Computed values

r²SCAN+rVV10 predicts that amorphous Ge42Sb23Se35 (remark: a learned potential made the glass; this method failed its lab check; its conductivities tend to be low) has a k_AF (T = 300 K) of 0.184 W/m·K and a thermal diffusivity α at room temperature of 0.130 mm²/s. r²SCAN+rVV10 predicts that amorphous zinc tungsten germanium oxide (W/(Zn+W+Ge) = 0.2, Ge/(Zn+W+Ge) = 0.18) (remark: a learned potential made the glass; this method failed its lab check; its conductivities tend to be low) has a k_AF (T = 300 K) of 0.644 W/m·K and a thermal diffusivity α at room temperature of 0.261 mm²/s.